* mercury(I) tellurite (Pma2, orthorhombic): r2SCAN+rVV10 E_nonpolar − E_polar 16.7 meV/atom